Computed values

VNbN2 (P-6m2) | PET-OMAD-S (machine-learned potential) | unit-cell volume: 37.70 Å³ | number of atoms in the cell: 4
LaAg2Si2 (I4/mmm) | r2SCAN | unit-cell volume: 197.8 Å³ | number of atoms in the cell: 10
Cu2Co2AsSb (P4mm) | PBE | unit-cell volume (6 atoms): 87.42 Å³
TaTiC2 (P4/mmm) | PET-OMAD-S (machine-learned potential) | unit-cell volume: 41.75 Å³ | number of formula units Z: 1
TiWAlC (P-3m1) | PET-OMat-S (machine-learned potential) | unit-cell volume: 109.9 Å³ | number of formula units Z: 2
Pb2Zn2S3Te (P3m1) | MACE-MPA-0 (machine-learned potential) | unit-cell volume: 228.6 Å³ | number of atoms in the cell: 8
Pb3BeS4 (P4/mmm) | MS-B86bl | unit-cell volume: 202.8 Å³ | number of atoms in the cell: 8 | volume per atom: 25.35 Å³
ZrVNbN3 (P3m1) | PBEsol | unit-cell volume (Z = 1): 61.36 Å³
BaCe4Y4 (I4/mmm) | r2SCAN | unit-cell volume (Z = 2): 586.4 Å³
titanium(IV) oxide (Fd-3m) | SevenNet-l3i5 (machine-learned potential) | unit-cell volume (24 atoms): 594.9 Å³
ScGaAl2As4 (C2/m) | PBEsol | unit-cell volume: 301.9 Å³ | number of formula units Z: 2
CGSe (P4_2/m) | HSE06 | unit-cell volume (8 atoms): 239.0 Å³ | volume per atom: 29.88 Å³